formula & symmetry & theory & remark & result \\
\hline
HgZnSSe & R3m, rhombohedral & Stillinger-Weber (force field) & - & cell volume (hexagonal axes) 1143 Å³; number of formula units Z 12 \\
InRuO4 & P21212 & r²SCAN & - & cell volume 138.8 Å³; number of atoms in the cell 12 \\
tetragonal tungsten trioxide & P4/ncc, tetragonal & PBEsol & - & cell volume (Z = 4) 216.5 Å³ \\
GaAl$_2$P$_3$ & Imm2, orthorhombic & SCAN+rVV10 & - & cell volume 243.3 Å³; number of atoms in the cell 12 \\
CsAuTeSe2 & C2/c & PBEsol+D3 & - & cell volume 592.1 Å³; number of atoms in the cell 20; volume per atom 29.60 Å³ \\
Sr$_2$HfTiO$_6$ & P4mm, tetragonal & PBE+U & doubtful & cell volume 133.8 Å³; number of formula units Z 1 \\
sodium tetrathiostannate & P$\bar{4}$2$_1$c, tetragonal & PBE & - & cell volume (18 atoms) 441.9 Å³ \\
Ir5Pt & P4/mmm & r2SCAN+rVV10 & - & cell volume (6 atoms) 85.53 Å³; volume per atom 14.26 Å³ \\
In$_3$GaTe$_2$Se$_2$ & Cm, monoclinic & PET-OMat-S+D3(BJ) (machine-learned potential) & - & cell volume 497.2 Å³; number of formula units Z 2 \\
orthorhombic barium orthosilicate & Pnma, orthorhombic & r2SCAN+D3(BJ) & - & cell volume (28 atoms) 441.8 Å³; volume per atom 15.78 Å³ \\
gallium dibromide & C2/m, monoclinic & r2SCAN+D3(BJ) & - & cell volume 384.7 Å³; number of atoms in the cell 12 \\
SrAuP & P63/mmc & WC & - & cell volume 136.3 Å³; number of atoms in the cell 6 \\
BaBiLiSSe$_2$ & Cmcm, orthorhombic & r²SCAN & - & cell volume (24 atoms) 634.4 Å³ \\
Na1 S8 Ta1 W3 & No. 194 & r²SCAN & - & cell volume 536.9 Å³; number of formula units Z 2 \\
In$_3$AlN$_2$P$_2$ & P3m1, trigonal & MACE-MPA-0 (machine-learned potential) & - & cell volume 154.1 Å³; number of formula units Z 1 \\
PbSnI6 & R3 & PBE+D3 & - & cell volume (hexagonal axes) 1049 Å³; number of atoms in the cell 24 \\